DFT results

r²SCAN shifted to the HSE06 gap predicts that the tantalum niobium vanadium oxide Ta3NbV4O20 (Pm, No. 6) has a refractive index extrapolated to infinite wavelength of 2.06, an electronic dielectric constant of 4.23, a n(589 nm) of 2.15, a Δn (long-wavelength limit) of 0.021, a Δn at 589 nm of 0.021 and an Abbe number V_d of 16. r²SCAN shifted to the HSE06 gap gives the potassium barium oxide K6BaO4 (P63mc, No. 186) a refractive index extrapolated to infinite wavelength of 1.73, an electronic dielectric constant of 3.01, a n(589 nm) of 1.78, a Δn (long-wavelength limit) of 0.001, a Δn at 589 nm of 0.001 and an Abbe number V_d of 20. r²SCAN shifted to the HSE06 gap predicts that RbNa2Au3P2 (R-3m) has a refractive index extrapolated to infinite wavelength of 3.33, an electronic dielectric constant of 11.1, a n(589 nm) of 3.44, a Δn (long-wavelength limit) of 0.767, a Δn at 589 nm of 0.418 and a direct absorption onset at α = 1 μm⁻¹ of 1.10 eV. r²SCAN shifted to the HSE06 gap predicts that GaNaGe2O6 (C2/c, No. 15) has a refractive index extrapolated to infinite wavelength of 1.76, an electronic dielectric constant of 3.10, a n(589 nm) of 1.78, a Δn (long-wavelength limit) of 0.030, a Δn at 589 nm of 0.031 and an Abbe number V_d of 48. r²SCAN shifted to the HSE06 gap + SOC gives CdRb2I2Cl2 (I4/mmm, No. 139) a refractive index extrapolated to infinite wavelength of 1.83, an electronic dielectric constant of 3.34, a n(589 nm) of 1.88, a Δn (long-wavelength limit) of 0.087, a Δn at 589 nm of 0.113 and an Abbe number V_d of 21. r²SCAN shifted to the HSE06 gap gives Tl3BiAs2O8 (P-3m1, No. 164) a refractive index extrapolated to infinite wavelength of 2.10, an electronic dielectric constant of 4.42, a n(589 nm) of 2.18, a Δn (long-wavelength limit) of 0.048, a Δn at 589 nm of 0.059 and an Abbe number V_d of 20. r²SCAN+rVV10 shifted to the HSE06 gap predicts that the aluminum selenide Al2Se3 (Cc, No. 9) has a refractive index extrapolated to infinite wavelength of 2.37, an electronic dielectric constant of 5.61, a n(589 nm) of 2.49, a Δn (long-wavelength limit) of 0.004, a Δn at 589 nm of 0.008 and an Abbe number V_d of 16. r²SCAN+rVV10 shifted to the HSE06 gap gives Na2NbBr6 (R-3) a refractive index extrapolated to infinite wavelength of 2.10, an electronic dielectric constant of 4.43, a n(589 nm) of 1.80, a Δn (long-wavelength limit) of 0.117, a Δn at 589 nm of 0.149 and a direct absorption onset at α = 1 μm⁻¹ of 1.52 eV. r²SCAN+rVV10 shifted to the HSE06 gap gives C8H8CuF6N4Sb (P-1, No. 2) a refractive index extrapolated to infinite wavelength of 1.74, an electronic dielectric constant of 3.01, a n(589 nm) of 1.84, a Δn (long-wavelength limit) of 0.216, a Δn at 589 nm of 0.338 and an Abbe number V_d of 5.9. r²SCAN shifted to the HSE06 gap predicts that KCrZrS4 (Pm) has a refractive index extrapolated to infinite wavelength of 2.51, an electronic dielectric constant of 6.30, a n(589 nm) of 3.00, a Δn (long-wavelength limit) of 0.400, a Δn at 589 nm of 1.006 and a direct absorption onset at α = 1 μm⁻¹ of 2.15 eV. r²SCAN+U+rVV10 shifted to the HSE06 gap predicts that V3SIBr6 (Cm, No. 8) has a refractive index extrapolated to infinite wavelength of 2.29, an electronic dielectric constant of 5.25, a n(589 nm) of 2.66, a Δn (long-wavelength limit) of 0.303, a Δn at 589 nm of 0.674 and a direct absorption onset at α = 1 μm⁻¹ of 2.17 eV. r²SCAN+rVV10 shifted to the HSE06 gap gives Sr3S2I2 (C2/m, No. 12) a refractive index extrapolated to infinite wavelength of 1.96, an electronic dielectric constant of 3.83, a n(589 nm) of 2.02, a Δn (long-wavelength limit) of 0.011, a Δn at 589 nm of 0.012 and an Abbe number V_d of 22. r²SCAN shifted to the HSE06 gap predicts that CmP3O9 (C2221, No. 20) has a refractive index extrapolated to infinite wavelength of 1.61, an electronic dielectric constant of 2.58, a n(589 nm) of 1.62, a Δn (long-wavelength limit) of 0.026, a Δn at 589 nm of 0.027 and an Abbe number V_d of 89. r²SCAN shifted to the HSE06 gap predicts that Cd2Pd3O8 (R-3m) has a refractive index extrapolated to infinite wavelength of 2.56, an electronic dielectric constant of 6.57, a n(589 nm) of 2.76, a Δn (long-wavelength limit) of 0.157, a Δn at 589 nm of 0.164 and a direct absorption onset at α = 1 μm⁻¹ of 2.77 eV. r²SCAN+U shifted to the HSE06 gap predicts that Fe4B6O12S (Cm) has a refractive index extrapolated to infinite wavelength of 1.83, an electronic dielectric constant of 3.33, a n(589 nm) of 1.86, an Abbe number V_d of 33, a direct absorption onset at α = 1 μm⁻¹ of 3.58 eV and a theoretical onset–gap separation (E_onset − E_gap) of 0.04 eV. r²SCAN+rVV10 shifted to the HSE06 gap gives Rb3PbMg2Cl9 (P-3m1) a refractive index extrapolated to infinite wavelength of 1.74, an electronic dielectric constant of 3.04, a n(589 nm) of 1.78, a Δn (long-wavelength limit) of 0.014, a Δn at 589 nm of 0.015 and an Abbe number V_d of 33.